Simulation summary

CaPb<sub>5</sub> (Cmmm), spin-orbit: if heavy by Eliashberg theory (on r2SCAN's linear response, with PBEsol's spin-orbit correction) -> clean-limit coherence length (r2SCAN, with any SOC correction) 40 nm, relative spread of the superconducting gap over the Fermi surface (r2SCAN, with any SOC correction) 16 %, r2SCAN λ⟨ω²⟩ with spin-orbit correction where applied 47 meV²
HfTiN2 (R-3m), spin-orbit: if heavy by Eliashberg theory (on r2SCAN's linear response, with PBEsol's spin-orbit correction) -> clean-limit coherence length (r2SCAN, with any SOC correction) 50 nm, relative spread of the superconducting gap over the Fermi surface (r2SCAN, with any SOC correction) 48 %, r2SCAN λ⟨ω²⟩ with spin-orbit correction where applied 1081 meV²
Y<sub>2</sub>Ir<sub>2</sub>Si (C2/m), spin-orbit: if heavy by Eliashberg theory (on r2SCAN's linear response, with PBEsol's spin-orbit correction) -> clean-limit coherence length (r2SCAN, with any SOC correction) 606 nm, r2SCAN λ⟨ω²⟩ with spin-orbit correction where applied 133 meV²